{"compound": "Y2SnSb", "space_group": "Cmcm, #63", "method": "RPA on RPBE's orbitals, for r2SCAN+rVV10's lowest face", "γ_RPA [J/m^2]": 0.79}